Rb2SeF6 (space group P-3m1) / DFT-r2SCAN / bulk modulus: 28 GPa
Li2CuTaTe4 (space group P-42m) / DFT-r2SCAN / bulk modulus: 12 GPa
rhombohedral InNbF6 (space group #166) / DFT-r2SCAN / bulk modulus: 20 GPa
KTbCr2O8 (space group P212121) / DFT-r2SCAN / bulk modulus: 36 GPa
orthorhombic TaNbCo (space group #69) / DFT-r2SCAN / bulk modulus: 223 GPa
rhombohedral Zr6MoIn (space group #148) / DFT-r2SCAN / bulk modulus: 98 GPa
orthorhombic BaNi2Si (space group #59) / SevenNet-l3i5 (machine-learned potential) / bulk modulus: 60 GPa
monoclinic Hg3(SeO4)(TeO3)2 (space group #4) / r2SCAN+rVV10 / bulk modulus: 63 GPa